{"formula": "Fe5RhPd2", "sg": "I4/mmm", "xc": "PBEsol", "cell volume V [Å³]": 203.9, "number of formula units Z": 2, "volume per atom [Å³]": 12.74}
{"formula": "Fe2P-type Pt2Ge", "sg": "P-62m, No. 189", "xc": "HISS+SOC", "cell volume V (9 atoms) [Å³]": 135.7}
{"formula": "Co2Sn3Te3", "sg": "R-3, No. 148", "xc": "r2SCAN+rVV10", "cell volume V (hexagonal axes) [Å³]": 2257, "number of atoms in the cell": 96}
{"formula": "LaYO2BrI", "sg": "Imm2, No. 44", "xc": "SCAN+rVV10", "cell volume V (24 atoms) [Å³]": 555.2, "volume per atom [Å³]": 23.13}
{"formula": "PtPdNi2Si3Ge", "sg": "Pm, No. 6", "xc": "PET-OMat-S (machine-learned potential)", "cell volume V [Å³]": 112.1, "number of formula units Z": 1}
{"formula": "La6PtZn5", "sg": "Cmmm, No. 65", "xc": "r2SCAN", "cell volume V (Z = 2) [Å³]": 625.9}
{"formula": "HgCdSTe", "sg": "R3m, No. 160", "xc": "mBEEF", "cell volume V (hexagonal axes, 12 atoms) [Å³]": 367.8}
{"formula": "FeNi", "sg": "R-3m, No. 166", "xc": "LDA", "cell volume V (hexagonal axes, 6 atoms) [Å³]": 61.73}